TiMoSb in I4mm by r2SCAN => cell volume V 104.6 Å³, number of atoms in the cell 6
Ti4FeS4 in I4/m by r2SCAN => cell volume V 282.9 Å³, number of formula units Z 2
RuNi2Si4 in R-3m by r2SCAN => cell volume V (hexagonal axes) 279.4 Å³, number of formula units Z 3
Mg3TeS2 in Pnma by r2SCAN => cell volume V 645.4 Å³, number of atoms in the cell 24